[r²SCAN] Mo2 Na2 O11 Se2 (C2/c, No. 15): electron density of states mass = 14 m_e, effective density of conduction states at 300 K = 1.3e+21 per cm³, distance to the next conduction band = 0.00 eV, hole mass = 3.1 m_e, hole density of states mass = 5.0 m_e, effective density of valence states at 300 K = 2.8e+20 per cm³
[r²SCAN+rVV10] SbNS2F6 (C2/m): electron density of states mass = 10 m_e, effective density of conduction states at 300 K = 8.4e+20 per cm³, distance to the next conduction band = 0.05 eV, hole mass = 4.0 m_e, hole density of states mass = 6.3 m_e, effective density of valence states at 300 K = 4e+20 per cm³
[r²SCAN] Ag1 F11 Nb2 (Ibam, No. 72): electron density of states mass = 9.7 m_e, effective density of conduction states at 300 K = 7.6e+20 per cm³, distance to the next conduction band = 0.00 eV, hole mass = 24 m_e, hole density of states mass = 14 m_e, effective density of valence states at 300 K = 1.3e+21 per cm³
[r²SCAN+U] Mn1 Ni1 O6 Ti2 (R3, No. 146): electron density of states mass = 20 m_e, effective density of conduction states at 300 K = 2.2e+21 per cm³, distance to the next conduction band of its spin = 0.03 eV, hole mass = 11 m_e, hole density of states mass = 15 m_e, effective density of valence states at 300 K = 1.5e+21 per cm³
[r²SCAN+rVV10] K3 Mg2 Se6 U1 (C2/m, No. 12): electron density of states mass = 8.2 m_e, effective density of conduction states at 300 K = 5.9e+20 per cm³, distance to the next conduction band of its spin = 0.01 eV, hole density of states mass = 23 m_e, effective density of valence states at 300 K = 2.8e+21 per cm³, distance to the next valence band of its spin = 0.12 eV
[r²SCAN+rVV10] C14H18N12NiO8 (P-1): electron density of states mass = 5.3 m_e, effective density of conduction states at 300 K = 3.1e+20 per cm³, distance to the next conduction band of its spin = 0.18 eV, distance to the conduction bottom of the other spin = 0.01 eV, hole density of states mass = 11 m_e, effective density of valence states at 300 K = 8.9e+20 per cm³
[r²SCAN+rVV10] As3 K5 Pb3 (Pnma, No. 62): electron density of states mass = 1.5 m_e, effective density of conduction states at 300 K = 4.4e+19 per cm³, distance to the next conduction band = 0.00 eV, hole mass = 0.43 m_e, hole density of states mass = 0.84 m_e, effective density of valence states at 300 K = 1.9e+19 per cm³
[r²SCAN+rVV10] P2S5 (C2/c): electron density of states mass = 4.5 m_e, effective density of conduction states at 300 K = 2.4e+20 per cm³, distance to the next conduction band = 0.03 eV, hole mass = 1.9 m_e, hole density of states mass = 3.3 m_e, effective density of valence states at 300 K = 1.5e+20 per cm³
[r²SCAN] S4 Sc2 Ti1 (C2/m, No. 12): electron density of states mass = 4.0 m_e, effective density of conduction states at 300 K = 2e+20 per cm³, distance to the next conduction band of its spin = 0.03 eV, hole mass = 1.4 m_e, hole density of states mass = 2.2 m_e, effective density of valence states at 300 K = 8.3e+19 per cm³
[r²SCAN] Cu1 F6 Fr1 Sc1 (Imma, No. 74): electron density of states mass = 11 m_e, effective density of conduction states at 300 K = 9.5e+20 per cm³, distance to the next conduction band of its spin = 3.13 eV, hole mass = 8.0 m_e, hole density of states mass = 10 m_e, effective density of valence states at 300 K = 8.1e+20 per cm³
[r²SCAN] CsKFe4S6 (Amm2): electron density of states mass = 14 m_e, effective density of conduction states at 300 K = 1.3e+21 per cm³, distance to the next conduction band of its spin = 0.00 eV, hole mass = 7.5 m_e, hole density of states mass = 7.8 m_e, effective density of valence states at 300 K = 5.5e+20 per cm³
[r²SCAN] N2 O3 Zr3 (Cmcm, No. 63): electron density of states mass = 1.6 m_e, effective density of conduction states at 300 K = 5.1e+19 per cm³, distance to the next conduction band = 0.00 eV, hole mass = 1.1 m_e, hole density of states mass = 2.8 m_e, effective density of valence states at 300 K = 1.2e+20 per cm³
[r²SCAN] ErTmF6 (Fm-3m): electron density of states mass = 0.64 m_e, effective density of conduction states at 300 K = 1.3e+19 per cm³, distance to the next conduction band = 1.28 eV
[r²SCAN+rVV10] C18H13NO (C2/c, No. 15): electron density of states mass = 4.0 m_e, effective density of conduction states at 300 K = 2e+20 per cm³, distance to the next conduction band = 0.05 eV, hole mass = 43 m_e, hole density of states mass = 17 m_e, effective density of valence states at 300 K = 1.8e+21 per cm³
[r²SCAN+U+rVV10] Br6 Fe1 Hg1 Rb2 (C2/m, No. 12): electron density of states mass = 0.40 m_e, effective density of conduction states at 300 K = 6.3e+18 per cm³, distance to the next conduction band of its spin = 1.04 eV, hole mass = 1.1 m_e, hole density of states mass = 2.2 m_e, effective density of valence states at 300 K = 8.3e+19 per cm³
[r²SCAN+U] Ce7BBr12 (R-3): electron density of states mass = 2.3 m_e, effective density of conduction states at 300 K = 9e+19 per cm³, distance to the next conduction band of its spin = 0.04 eV, hole mass = 3.8 m_e, hole density of states mass = 5.1 m_e, effective density of valence states at 300 K = 2.9e+20 per cm³
[r²SCAN] S2 Y1 (Pnma, No. 62): electron density of states mass = 0.40 m_e, effective density of conduction states at 300 K = 6.4e+18 per cm³, distance to the next conduction band = 0.33 eV, hole mass = 0.49 m_e, hole density of states mass = 2.3 m_e, effective density of valence states at 300 K = 8.8e+19 per cm³
[r²SCAN+rVV10] Br6 K1 Np1 Tl2 (P2_1/c, No. 14): electron density of states mass = 13 m_e, effective density of conduction states at 300 K = 1.2e+21 per cm³, distance to the next conduction band of its spin = 0.00 eV, distance to the conduction bottom of the other spin = 0.69 eV, hole density of states mass = 17 m_e, effective density of valence states at 300 K = 1.8e+21 per cm³
[r²SCAN] O12 P3 Ta1 Ti1 (R3c, No. 161): electron density of states mass = 13 m_e, effective density of conduction states at 300 K = 1.2e+21 per cm³, distance to the next conduction band = 0.00 eV, hole mass = 5.1 m_e, hole density of states mass = 5.1 m_e, effective density of valence states at 300 K = 2.9e+20 per cm³
[r²SCAN+rVV10] Cs2AgCaBr5 (Cmc21): electron density of states mass = 0.41 m_e, effective density of conduction states at 300 K = 6.5e+18 per cm³, distance to the next conduction band = 0.58 eV, hole mass = 2.6 m_e, hole density of states mass = 3.5 m_e, effective density of valence states at 300 K = 1.7e+20 per cm³
[r²SCAN] O3 Pd1 Zn1 (R-3, No. 148): electron density of states mass = 5.2 m_e, effective density of conduction states at 300 K = 3e+20 per cm³, distance to the next conduction band = 0.41 eV, hole mass = 2.0 m_e, hole density of states mass = 6.1 m_e, effective density of valence states at 300 K = 3.7e+20 per cm³
[r²SCAN] F8 Hg1 Li1 Zn2 (Cmmm, No. 65): electron density of states mass = 24 m_e, effective density of conduction states at 300 K = 2.9e+21 per cm³, distance to the next conduction band of its spin = 3.55 eV, hole mass = 3.0 m_e, hole density of states mass = 12 m_e, effective density of valence states at 300 K = 1e+21 per cm³
[r²SCAN+U] Cl2 F4 Tl2 W1 (C2/m, No. 12): electron density of states mass = 12 m_e, effective density of conduction states at 300 K = 1e+21 per cm³, distance to the next conduction band of its spin = 0.60 eV, hole mass = 4.6 m_e, hole density of states mass = 6.3 m_e, effective density of valence states at 300 K = 4e+20 per cm³
[r²SCAN+rVV10] C17H16OS (P-1, No. 2): electron density of states mass = 5.1 m_e, effective density of conduction states at 300 K = 2.9e+20 per cm³, distance to the next conduction band = 0.04 eV, hole mass = 11 m_e, hole density of states mass = 9.5 m_e, effective density of valence states at 300 K = 7.3e+20 per cm³